Simulation summary

At the PBEsol+DMFT level, C₄NbScZr₂ in #65 shows a Sommerfeld constant of 2.824 mJ/(mol K²).
At the DFT-r2SCAN level, CLa₂MgSb in #123 shows an E above hull of 114 meV/atom, an E_coh per atom of 4.59 eV atom⁻¹, a DOS at EF of 0.38 per eV per atom, a γ_bare of 4.45 mJ/(mol K²), a D_calc of 5.82 g/cm^3 and a formation enthalpy with spin-orbit coupling of -0.649 eV atom⁻¹.
At the DFT-r2SCAN level, Ni₅Pt₅Rh₂ in #12 shows an E above hull of 33 meV/atom, an E_coh per atom of 5.29 eV atom⁻¹, a DOS at EF of 0.92 per eV per atom, a γ_bare of 26.0 mJ/(mol K²), a D_calc of 15.31 g/cm^3 and a formation enthalpy with spin-orbit coupling of -0.073 eV atom⁻¹.
According to DFT-PBEsol, Be₂Cd₂SeTe₃ in #42 has a lowest q = 0 optical phonon frequency ν_opt (minus sign if imaginary) of 60.58 cm-1, a mean high-frequency relative permittivity of 8.108, an orientation-averaged linear thermal expansion coefficient αL(300 K) of 7.247 10⁻⁶/K, a Grüneisen parameter at room temperature of 0.792, a Cp at room temperature of 182.88 J/(mol K) and an entropy at 298.15 K of 289.12 J/(mol K).
According to DFT-r2SCAN, Ba₂Ca₃Sr₆ in #71 has an E above hull of 78 meV/atom, an E_coh per atom of 1.85 eV atom⁻¹, a DOS at EF of 0.90 per eV per atom, a γ_bare of 23.3 mJ/(mol K²) and a D_calc of 2.45 g/cm^3.
According to DFT-r2SCAN, Al₄Ir₂LaNi in #166 has an E above hull of 45 meV/atom, an E_coh per atom of 5.48 eV atom⁻¹, a DOS at EF of 0.39 per eV per atom, a γ_bare of 7.44 mJ/(mol K²), a D_calc of 8.39 g/cm^3 and a formation enthalpy with spin-orbit coupling of -0.819 eV atom⁻¹.
According to DFT-r2SCAN, Bi₅O₁₂Rh₂ in #12 has an E above hull of 36 meV/atom, an E_coh per atom of 4.10 eV atom⁻¹, a DOS at EF of 0.26 per eV per atom, a γ_bare of 11.8 mJ/(mol K²), a D_calc of 8.93 g/cm^3 and a formation enthalpy with spin-orbit coupling of -1.004 eV atom⁻¹.
According to DFT-r2SCAN, thiospinel CuS₄Ti₂ in #227 has a vibrational entropy at 50 K of 13.3 J/(mol K), a vibrational entropy at 100 K of 51.8 J/(mol K), a vibrational entropy at 200 K of 129.5 J/(mol K), a vibrational entropy at 298 K of 189.0 J/(mol K), a vibrational entropy at 600 K of 303.8 J/(mol K) and a vibrational entropy at 1000 K of 391.3 J/(mol K).
At the DFT-r2SCAN level, Ga₃Ir₂Ti₃ in #189 shows an E above hull of 61 meV/atom, an E_coh per atom of 5.32 eV atom⁻¹, a DOS at EF of 0.27 per eV per atom, a γ_bare of 5.04 mJ/(mol K²), a D_calc of 9.73 g/cm^3 and a formation enthalpy with spin-orbit coupling of -0.717 eV atom⁻¹.
According to PBEsol+DMFT, Ni₃Se₄V in #46 has a Sommerfeld constant of 34.648 mJ/(mol K²).
At the PBEsol+DMFT level, ordered FeS₀.₂₅Te₀.₇₅ in #99 (+4.5% (001) biaxial strain) shows a Sommerfeld constant of 15.248 mJ/(mol K²).
According to DFT-r2SCAN, C₄CuSc₆ in #63 has an E above hull of 109 meV/atom, an E_coh per atom of 5.80 eV atom⁻¹, a DOS at EF of 0.28 per eV per atom, a γ_bare of 7.4 mJ/(mol K²) and a D_calc of 3.84 g/cm^3.
At the r2SCAN+rVV10 level, BaCsS₄V in #62 shows a heat capacity at constant volume (50 K) of 67.2 J/(mol K), a heat capacity at constant volume (100 K) of 109.9 J/(mol K), a heat capacity at constant volume (200 K) of 144.2 J/(mol K), a heat capacity at constant volume (298 K) of 158.2 J/(mol K), a heat capacity at constant volume (600 K) of 170.1 J/(mol K) and a heat capacity at constant volume (1000 K) of 172.9 J/(mol K).
According to DFT-r2SCAN, Nb6RhSn in Pm-3 has an E above hull of 52 meV/atom, an E_coh per atom of 6.13 eV atom⁻¹, a DOS at EF of 1.42 per eV per atom, a γ_bare of 26.72 mJ/(mol K²), a D_calc of 9.08 g/cm^3 and a formation enthalpy with spin-orbit coupling of -0.221 eV atom⁻¹.
At the DFT-r2SCAN level, Al₄Ga₂Sr₃ in #12 shows an E above hull of 51 meV/atom, an E_coh per atom of 3.18 eV atom⁻¹, a DOS at EF of 0.34 per eV per atom, a γ_bare of 7.29 mJ/(mol K²) and a D_calc of 3.67 g/cm^3.
At the DFT-r2SCAN level, Au₂Mg₃Y₃Zn in #189 shows an E above hull of 0.0 meV/atom, an E_coh per atom of 3.47 eV atom⁻¹, a DOS at EF of 0.68 per eV per atom, a γ_bare of 14.31 mJ/(mol K²), a D_calc of 6.52 g/cm^3 and a formation enthalpy with spin-orbit coupling of -0.622 eV atom⁻¹.